Calculated properties

According to r2SCAN+rVV10, Sc2Cr2GeO11 (R-3) has a bulk modulus B0 of 44 GPa.
At the DFT-PBEsol level, CsLaSeTe (R3m) shows a lowest zone-center optical phonon frequency (negative if imaginary) of 52.03 1/cm, an average lattice thermal conductivity at room temperature of 1.518 W/m-K, a 300 K lattice thermal conductivity (LTC) transverse to the c axis of 1.711 W/m-K, a c-axis component of the lattice thermal conductivity tensor at room temperature of 1.133 W/m-K and an average κL at room temperature (isotopically pure) of 1.524 W/m-K.
At the DFT-r2SCAN level, Ag4(SeO4)I2 (Pna21) shows a Vzz(Se) of 3.19 ×10²¹ V/m² and a (Vxx − Vyy)/Vzz at the Se site of 0.34.
At the r2SCAN+rVV10 level, BiSn3S6 (P2_1/m) shows a (ρλ)_max (worst transport axis) of 250 ×10⁻¹⁶ Ω m².
According to r2SCAN+D3(BJ)-ATM, Na2SiS3 (Cmc21) (on the lattice of Ag2SiS3) (remark: without LO-TO splitting) has a top zone-centre optical mode of 652 1/cm.
At the r2SCAN with HSE06 band edges level, C on P's site in wurtzite BP (P63mc) shows a charge-state transition level (-1/0) referenced to the VBM of 0.08 eV and a charge-state transition level (-1/0) under the CBM of 1.63 eV.
According to r2SCAN+rVV10, MgCdGe2As4 (I-4) has a calculated density of 4.90 g cm⁻³, an energy relative to the most stable decomposition products of 6 meV/atom and a cohesive energy (E_coh) of 3.18 eV atom⁻¹.
According to DFT-PBEsol, Fe6PtNi (Fm-3m) (+2.25% biaxial strain in the (110) plane) has a largest local magnetic moment (spin contribution) of 2.657 μB, a strain-induced change in total energy of 1.061 meV/atom and an average of the two in-plane principal stresses (tension taken as positive) of 0.106 GPa.
At the PET-OMAD-S (machine-learned potential) level, tetragonal AIS shows a lowest zone-center optical phonon frequency (negative if imaginary) of 33.83 1/cm.
According to r2SCAN+U, SrCr(PO4)2 (P-1) has a hole effective density of states (Nv) at room temperature of 1.7e+20 per cm³, a spacing between the uppermost valence band and the next one of like spin of 0.11 eV and an energy offset to the valence-band maximum of the other spin channel of 0.18 eV.
At the r2SCAN with HSE06 band edges level, Al2O3 with a Sn3Tl metal gate (remark: a learned potential made the glass; doubtful) shows a p-type Schottky barrier height of 4.173 eV.
At the DFT-HSE06 level, a (101) film of TaRu3Ge2 (about 11 Å thick (on the ordered crystal's own axes), with Pt for the outermost Ru) shows a work function of 5.07 eV.
According to DFT-r2SCAN, BeGeAs2 (Pmc2_1) has a calculated density of 4.86 g cm⁻³, an energy relative to the most stable decomposition products of 15 meV/atom and a cohesive energy (E_coh) of 3.58 eV atom⁻¹.
According to DFT-r2SCAN, La2PdPt3Sb4 (P-4m2) has a mean atomic volume of 23.0 Å³ per atom.
According to PET-MAD-S 1.6 (machine-learned potential), zinc silicon nitride (ZnSiN2) (P3m1) has a formation energy per atom of -0.68 eV atom⁻¹.
At the PET-OMat-S (machine-learned potential) level, Ag2SiTe3 (Imm2) (remark: metallic, and in good metals electrons carry most of the heat; the lattice part leaves out scattering by electrons, so may be too high) shows a lowest zone-center optical phonon frequency (negative if imaginary) of 28.54 1/cm, an average lattice thermal conductivity at room temperature of 0.949 W/m-K and an average κL at room temperature (isotopically pure) of 0.954 W/m-K.